Calculated properties

[BEEF-vdW] GaTeSiAs, 2D slab, double layer, interlayer rotation 180°, Te at the Si top site (remark: doubtful): electron affinity = 4.7 eV
[r2SCAN+rVV10] WZ InAs, Cr at the In position, 1/18 substitution: substitution energy = 1.3 eV
[DFT (PBEsol)] LaNiSn (P63/mmc): density = 7.656 g/cm³, mean distance to the nearest neighbour = 2.823 Å, lattice constant a = 4.518 Å, lattice constant c = 7.763 Å, mean distance from the Sn site to its 3 nearest neighbours = 2.608 Å
[r2SCAN+U] MnMgNa2O4 (No. 10): hole mass (along b) = 1.0 m_e
[DFT (r2SCAN)] Pt9NiHf2 (No. 123): field gradient's asymmetry (Hf) = 0.07
[DFT (r2SCAN)] In5CoY (No. 123): formation energy = -0.3 eV/atom
[DFT (r2SCAN)] Hf2Fe5SiB2 (P4/mbm): formation energy = -0.3 eV/atom
[r2SCAN+rVV10] cubic NbC, Al at the Nb position, 1/27 substitution (remark: doubtful): substitution energy = 1.7 eV
[DFT (r2SCAN)] Ni3CaGe2 (No. 194): width of hyperbolic range = 0.19 eV, mean interband ε2 from 800 to 2500 nm = 16
[hybrid DFT (HSE06)] V1.5Ru0.5O5 (Pmmn), random alloy: computed band gap = 1.6 eV
[hybrid DFT (HSE06)] Zr6CI12 (No. 148): computed least direct gap = 0.72 eV, computed band gap with spin-orbit coupling = 0.63 eV, computed least direct gap with spin-orbit coupling = 0.72 eV
[DFT (r2SCAN)] In2Y6O (No. 225): Poisson's ratio (Hill average) = 0.274, longitudinal speed of sound in a polycrystal = 4.407 km/s, transverse speed of sound in a polycrystal = 2.458 km/s, elastic Debye temperature = 277.7 K
[DFT (r2SCAN)] HgHf2 (No. 139): field gradient's asymmetry (Hf) = 0.00
[r2SCAN+rVV10] K2FeGeTe4 (I-42m): effective density of valence states at 300 K = 2.7e+20 per cm³, distance to the next valence band of its spin = 0.93 eV, distance to the valence top of the other spin = 0.32 eV
[r2SCAN with HSE06 band edges] Sr2Zr3O8 (C2/m), Sr vacancy, in the growth that favours it most: formation energy with Fermi level at valence band top (charge +3) = 1.16 eV, formation energy with Fermi level at valence band top (charge +1) = 3.99 eV, formation energy with Fermi level at valence band top (charge 0) = 5.29 eV, formation energy with Fermi level at valence band top (charge -1) = 6.00 eV, formation energy with Fermi level at valence band top (charge -2) = 7.54 eV
[DFT (r2SCAN)] Cu3TiSc (No. 107): volume = 15 Å³/atom